Computed values

According to r2SCAN meta-GGA, lithium borocarbide (#194) (at 3 gigapascals) has a volume per atom of 7.4 Å³ per atom.